First-principles data

crystal & space group & system & theory & remark & result \\
\hline
tetragonal BaSrTi$_{2}$O$_{6}$(100) [perovskite (110)] deposited on monoclinic Pb$_{2}$O$_{3}$(100) & - & - & r2SCAN+rVV10 with HSE06 band edges & - & valence band offset ΔE$_{v}$ (positive if lower in Pb$_{2}$O$_{3}$) -1.16 eV; conduction band offset ΔE$_{c}$ (positive if lower in Pb$_{2}$O$_{3}$) 0.153 eV \\
ZnB4O7 & Cmcm & electrons & HSE06 with spin–orbit coupling & - & Seebeck coefficient at 600 K and a carrier concentration of 1e+18 cm⁻³ -534 uV/K; Seebeck coefficient at 600 K and a carrier concentration of 1e+19 cm⁻³ -337 uV/K; Seebeck coefficient at 600 K and a carrier concentration of 1e+20 cm⁻³ -156 uV/K; Seebeck coefficient at 600 K and a carrier concentration of 1e+21 cm⁻³ -55 uV/K \\
Au$_{4}$InSn$_{2}$Sb & Pmm2, No. 25 & - & SCAN+rVV10 & - & mean density of states in a window of roughly ±0.2 eV centred on E$_{F}$ 0.396 states/eV per atom \\
SrCaAs$_{2}$ & P$\bar{6}$2m, No. 189 & - & r2SCAN+rVV10 & - & rms vibrational amplitude of strontium along a single axis at T = 298 K 0.094 angstrom; rms vibrational amplitude of calcium along a single axis at T = 298 K 0.097 angstrom; rms vibrational amplitude of arsenic along a single axis at T = 298 K 0.096 angstrom \\
SrPdAuGa2 & P4/nmm & - & r2SCAN & - & density of states at the Fermi energy including spin-orbit interaction 0.47 per eV per atom \\
ZnInGaTe$_{2}$S$_{2}$ & P1, No. 1 & - & r2SCAN+rVV10 & - & V$_{zz}$ at the Zn nucleus -1.37 ×10²¹ V/m²; EFG asymmetry (Zn) 0.81; magnitude of the Zn quadrupole coupling constant 4.04 MHz; highest NQR transition frequency for Zn 1.10 MHz; V$_{zz}$ at the In nucleus 1.60 ×10²¹ V/m²; EFG asymmetry (In) 0.20 \\
Sr$_{2}$ZnReO$_{6}$ & P2$_{1}$/c, No. 14 & - & r2SCAN & - & magnitude of the Zn quadrupole coupling constant 6.90 MHz; highest NQR transition frequency for Zn 1.98 MHz; V$_{zz}$ at the Re nucleus 13.7 ×10²¹ V/m²; EFG asymmetry (Re) 0.32; magnitude of the Re quadrupole coupling constant 645 MHz; highest NQR transition frequency for Re 190 MHz \\
Co$_{7}$Ni$_{9}$ & Pm$\bar{3}$m, No. 221 & - & r2SCAN & - & formation energy from the elements 0.12 eV per atom \\
KNbS$_{4}$ & C2/c, No. 15 & - & r2SCAN+rVV10 & - & energy above the convex hull 62 meV/atom; E$_{coh}$ per atom 4.37 eV per atom; density ρ 2.76 g/cc \\
Ag$_{2}$GeS$_{3}$ & Imm2, No. 44 & - & r2SCAN & - & mean Bader atomic volume of silver 21.8 Å^3; mean Bader atomic volume of germanium 13.7 Å^3; mean Bader atomic volume of sulfur 25.4 Å^3 \\
RuMo7Se16 & P1 & - & r2SCAN+rVV10 & - & volume per atom 20.7 Å³/atom \\
junction between LaGa$_{0.5}$In$_{0.5}$O$_{3}$ and LaGaO$_{3}$ on a (001) SrTiO$_{3}$ substrate & - & - & a dielectric-dependent hybrid with spin–orbit coupling & this method failed a lab check: barrier for electrons & conduction band offset ΔE$_{c}$ (positive if lower in LaGa$_{0.5}$In$_{0.5}$O$_{3}$) 0.188 eV \\